DFT results

At the PBEsol+DMFT level, Al$_6$NiTi (C2/m) (C2/m order with 83% unlike pairs) shows a Sommerfeld coefficient γ of 10.448 mJ/(mol K²).
According to DFT-r2SCAN, GaPd$_2$Zr$_2$Sb (I$\bar{4}$2d) has a C$_v$(50 K) of 41.4 J/(mol K), a C$_v$(100 K) of 99.0 J/(mol K), a C$_v$(200 K) of 133.8 J/(mol K), a C$_v$(298 K) of 142.2 J/(mol K), a C$_v$(600 K) of 147.6 J/(mol K) and a C$_v$(1000 K) of 148.8 J/(mol K).
According to PBEsol+DMFT, ordered Nb$_3$Mo$_{0.25}$W$_{0.75}$ (I4/mmm) has a Sommerfeld coefficient γ of 11.296 mJ/(mol K²).
According to r²SCAN+U, CrHoTeO$_6$ (P$\bar{3}$1c) has a S$_{vib}$(50 K) of 9.0 J/(mol K), a S$_{vib}$(100 K) of 36.0 J/(mol K), a S$_{vib}$(200 K) of 98.1 J/(mol K), a S$_{vib}$(298 K) of 155.7 J/(mol K), a S$_{vib}$(600 K) of 286.2 J/(mol K) and a S$_{vib}$(1000 K) of 394.2 J/(mol K).